formula	space group	method	result
Ag2Au6Zn3	C2/m	r2SCAN	number of electrons in occupied 4d states per Ag atom 9.9; centroid of the occupied Ag 4d PDOS (E_F = 0) -4.92 eV; number of electrons in occupied 5d states per Au atom 9.8; centroid of the occupied Au 5d PDOS (E_F = 0) -4.68 eV; number of electrons in occupied 3d states per Zn atom 10; centroid of the occupied Zn 3d PDOS (E_F = 0) -7.74 eV
Sc6Rh5In intermetallic	Immm, no. 71	r2SCAN	number of electrons in occupied 3d states per Sc atom 1.8; centroid of the occupied Sc 3d PDOS (E_F = 0) -2.44 eV; number of electrons in occupied 4d states per Rh atom 8.4; centroid of the occupied Rh 4d PDOS (E_F = 0) -2.78 eV; number of electrons in occupied 5s states per In atom 1.2; centroid of the occupied In 5s PDOS (E_F = 0) -6.43 eV
CuZnSn2As4 (copper zinc tin arsenide)	I-4, no. 82	r2SCAN+rVV10	number of electrons in occupied 3d states per Cu atom 9.7; centroid of the occupied Cu 3d PDOS (E_F = 0) -2.71 eV; number of electrons in occupied 3d states per Zn atom 10; centroid of the occupied Zn 3d PDOS (E_F = 0) -6.91 eV; number of electrons in occupied 5s states per Sn atom 1.3; centroid of the occupied Sn 5s PDOS (E_F = 0) -7.78 eV
Ru6ZnP4 (ruthenium zinc phosphide)	P-6m2, no. 187	r2SCAN	number of electrons in occupied 4d states per Ru atom 7.3; centroid of the occupied Ru 4d PDOS (E_F = 0) -2.89 eV; number of electrons in occupied 3d states per Zn atom 10; centroid of the occupied Zn 3d PDOS (E_F = 0) -7.50 eV; number of electrons in occupied 3p states per P atom 3.4; centroid of the occupied P 3p PDOS (E_F = 0) -5.30 eV
Rb2TeF8	Imm2, no. 44	r2SCAN	number of electrons in occupied 4p states per Rb atom 6.0; normalized first moment of the occupied Rb 4p projected density of states about the VBM -6.82 eV; number of electrons in occupied 5s states per Te atom 0.8; normalized first moment of the occupied Te 5s projected density of states about the VBM -9.51 eV; number of electrons in occupied 5p states per Te atom 1.1; normalized first moment of the occupied Te 5p projected density of states about the VBM -5.02 eV
C7H9N	C2/c, no. 15	r2SCAN+rVV10	number of electrons in occupied 2p states per C atom 2.9; normalized first moment of the occupied C 2p projected density of states about the VBM -4.25 eV; number of electrons in occupied 1s states per H atom 0.7; normalized first moment of the occupied H 1s projected density of states about the VBM -4.60 eV; number of electrons in occupied 2p states per N atom 3.4; normalized first moment of the occupied N 2p projected density of states about the VBM -2.76 eV
CuMoO4 (copper molybdenum oxide)	P2/c, no. 13	r2SCAN+U	number of electrons in occupied 3d states per Cu atom 9.1; normalized first moment of the occupied Cu 3d projected density of states about the VBM -3.49 eV; number of electrons in occupied 4d states per Mo atom 3.3; normalized first moment of the occupied Mo 4d projected density of states about the VBM -4.41 eV; number of electrons in occupied 2p states per O atom 4.9; normalized first moment of the occupied O 2p projected density of states about the VBM -2.90 eV
Y12MgFe6	Im-3	r2SCAN	number of electrons in occupied 4d states per Y atom 2.1; centroid of the occupied Y 4d PDOS (E_F = 0) -1.33 eV; number of electrons in occupied 3d states per Fe atom 6.8; centroid of the occupied Fe 3d PDOS (E_F = 0) -2.20 eV